BiNi2O4 (No. 227) / DFT-HSE06 / sizes of the largest moments within atomic spheres (Ni) 1.67 μB